DFT results

## AuRb$_2$Br$_3$Cl in Amm2, orthorhombic
DFT (r2SCAN) results
unit cell volume: 511.1 Å³
number of atoms in the cell: 14
volume per atom: 36.51 Å³

## MgY3N in Pm-3m
hybrid DFT (HSE06) results
volume of the unit cell (Z = 1): 116.2 Å³

## Co2NiGa in F-43m
DFT (r2SCAN) results
unit cell volume (16 atoms): 184.2 Å³

## lanthanum indium telluride La$_2$InTe$_4$ in I-42d, tetragonal
r²SCAN+rVV10 results
conventional cell volume: 907.2 Å³
number of formula units Z: 4
volume per atom: 32.40 Å³

## BiAuOS in Cmme, orthorhombic
MACE-MPA-0 (machine-learned potential) results
cell volume V: 299.3 Å³
number of formula units Z: 4

## AuCuSnBi intermetallic in P3m1, trigonal
PET-MAD-S 1.6 (machine-learned potential) results
volume of the conventional unit cell: 88.35 Å³
number of atoms in the cell: 4

## HfRhIrAl intermetallic in I-4m2, tetragonal
DFT (r2SCAN) results
unit cell volume: 123.5 Å³
number of formula units Z: 2

## nickel chromium oxide NiCrO$_4$ in Cmcm, orthorhombic
DFT (r2SCAN) results
cell volume: 272.6 Å³
number of atoms in the cell: 24

## TaRu5Si4 in P4/mmm
r²SCAN+SOC results
volume of the unit cell (10 atoms): 129.9 Å³
volume per atom: 12.99 Å³

## titanium nickel boride Ti$_2$NiB$_2$ in Cmmm, orthorhombic
DFT (r2SCAN) results
unit cell volume: 104.6 Å³
number of atoms in the cell: 10

## VFeSb in F-43m
DFT (r2SCAN) results
unit cell volume: 190.4 Å³
number of atoms in the cell: 12

## Ba$_2$SiSe$_3$S in P2$_1$, monoclinic
DFT (r2SCAN) results
cell volume V (14 atoms): 419.0 Å³
volume per atom: 29.93 Å³

## niobium nitride Nb$_5$N$_2$ in P2$_1$, monoclinic
DFT (r2SCAN) results
unit cell volume (Z = 10): 992.6 Å³

## Sb$_2$OSTe in C2/m, monoclinic
BEEF-vdW results
unit cell volume (20 atoms): 545.7 Å³
volume per atom: 27.29 Å³

## BiRbGeS$_4$ in P2$_1$/c, monoclinic
r²SCANh results
unit cell volume: 791.8 Å³
number of atoms in the cell: 28

## ThCr2Si2-type Fe$_2$BaAs$_2$
DFT-PBEsol results
cell volume V: 189.8 Å³
number of atoms in the cell: 10

## PdBrCl in P2$_1$/c, monoclinic
r²SCAN+rVV10 results
volume of the conventional unit cell (12 atoms): 293.0 Å³

## ordered Cd$_{0.2}$Hg$_{0.2}$Zn$_{0.6}$Te in R3m, rhombohedral
Stillinger-Weber (force field) results
conventional cell volume (hexagonal axes): 912.9 Å³
number of atoms in the cell: 30

## Ir3Zn in Pmmm
DFT (r2SCAN) results
volume of the unit cell: 56.10 Å³
number of formula units Z: 1
volume per atom: 14.03 Å³

## cobalt copper indium antimonide Co$_3$CuInSb in P3m1, trigonal
vdW-DF-cx results
unit cell volume (Z = 1): 82.57 Å³
volume per atom: 13.76 Å³

## Pt$_2$CoAl$_4$ intermetallic in P4/mmm, tetragonal
hybrid DFT (HSE06) results
cell volume V (Z = 1): 104.7 Å³

## Ru$_5$NiAl$_6$ intermetallic in Cmmm, orthorhombic
DFT (r2SCAN) results
volume of the unit cell: 312.8 Å³
number of formula units Z: 2

## BaPoO$_3$ in R3c, rhombohedral
hybrid DFT (HSE06) results
volume of the unit cell (hexagonal axes, 30 atoms): 530.1 Å³

## barium strontium germanide BaSrGe$_4$ in P-3m1, trigonal
DFT (r2SCAN) results
volume of the unit cell: 159.4 Å³
number of formula units Z: 1